- rhombohedral Mg₃MoO₆ (R3̄): r²SCAN bulk elastic modulus 146 GPa